Computed values

crystal	space group	functional	result
Ag3SnGe3SiP6	I222, orthorhombic	r2SCAN+rVV10	D_calc 5.16 g/cm³; formation energy ΔEcp relative to the most competing phases 35 meV/atom; cohesive energy of the solid 3.72 eV atom⁻¹
ScCrCo2Sb2	Pmn21, orthorhombic	DFT (r2SCAN)	shear modulus μ 63.4 GPa; elastic modulus 156 GPa; lateral contraction ratio ν 0.23; D_calc 7.13 g/cm³; bulk modulus 96.5 GPa; universal anisotropic index 0.03